## tetragonal Sr-Al-In compound Sr$_{3}$AlIn$_{2}$ in P4/mmm
PET-OMat-S (machine-learned potential) results
cell volume V (6 atoms): 197.0 Å³

## tetragonal Hf-Rh-Ni compound HfRh$_{5}$Ni$_{2}$ in I4/mmm
DFT-r2SCAN results
unit cell volume: 218.4 Å³
number of formula units Z: 2

## monoclinic tantalum cobalt nickel silicide (Ta$_{2}$CoNiSi$_{4}$) in Pm
r²SCAN+rVV10 results
unit cell volume: 102.8 Å³
number of atoms in the cell: 8

## In2PAs in R3m
GFN1-xTB (tight binding) results
volume of the conventional unit cell (hexagonal axes): 654.4 Å³
number of formula units Z: 6
volume per atom: 27.27 Å³

## tetragonal magnesium platinum silicide (Mg$_{2}$Pt$_{4}$Si) in P4/mmm
DFT-r2SCAN results
volume of the unit cell (7 atoms): 108.6 Å³
volume per atom: 15.51 Å³

## orthorhombic lithium yttrium telluride (LiY$_{2}$Te$_{3}$) in Immm
r²SCAN+rVV10 results
unit-cell volume: 339.7 Å³
number of formula units Z: 2
volume per atom: 28.31 Å³

## Mn5Ge3C in P63/mcm
DFT-r2SCAN results
cell volume: 223.9 Å³
number of formula units Z: 2

## AlInCs2Br2Cl4 in I4/mmm
DFT-PBE results
conventional cell volume: 678.4 Å³
number of formula units Z: 2

## Ba2AuP in R3m
DFT-HSE06 results
conventional cell volume (hexagonal axes, 12 atoms): 451.2 Å³

## Y3NbO7 in Cmmm
DFT-r2SCAN results
unit-cell volume: 295.5 Å³
number of atoms in the cell: 22

## orthorhombic TlPbI$_{3}$ (thallium lead triiodide) in Cmcm
PBE0 results
unit cell volume (20 atoms): 857.4 Å³
volume per atom: 42.87 Å³

## hcp elemental rhodium
MACE-MPA-0 (machine-learned potential) results
unit cell volume: 28.13 Å³
number of atoms in the cell: 2